Within DFT-PBE, InGa6AlN8 (P-42m) is found to have a unit cell volume of 193.6 Å³ and a number of atoms in the cell of 16.
BaSrZr2O6 (Fm-3m) was studied in optB88-vdW, where its unit cell volume equals 595.8 Å³ and its number of atoms in the cell equals 40.
Within r2SCAN+rVV10, tetragonal SrLa2Se4 (I-42d) is found to have a unit cell volume (Z = 4) of 759.6 Å³.
Within DFT-r2SCAN, monoclinic In2B3 (C2/m) is found to have a unit cell volume (Z = 32) of 2523 Å³.
monoclinic Er2Rh2Th2HfO12 (C2/m) was studied in DFT-r2SCAN, where its unit cell volume (38 atoms) equals 494.0 Å³ and its volume per atom equals 13.00 Å³.
Ba2HfO4 (I4/mmm) was studied in PET-OMAD-S+D3(BJ) (machine-learned potential), where its unit cell volume equals 224.7 Å³ and its number of atoms in the cell equals 14.
orthorhombic Mg2ZnSb2 (Ibam) was studied in DFT-r2SCAN, where its unit cell volume (Z = 4) equals 478.8 Å³.
Al2SnCl8 (C2/c) was studied in r2SCAN+rVV10, where its unit cell volume (Z = 4) equals 1217 Å³.
Within DFT-PBEsol, orthorhombic lanthanum cobaltate (Imma) is found to have a unit cell volume (Z = 4) of 217.9 Å³ and a volume per atom of 10.90 Å³.
Within HSEsol, Be15GaSn16P32 (P-4) is found to have a unit cell volume of 1246 Å³ and a number of formula units Z of 1.
Within MACE-MPA-0 (machine-learned potential), tetragonal SrAuP (I-4m2) is found to have a unit cell volume of 284.3 Å³ and a number of formula units Z of 4.
Within DFT-r2SCAN, tetragonal Lu2Pd2Pb (P4/mbm) is found to have a unit cell volume (10 atoms) of 212.8 Å³.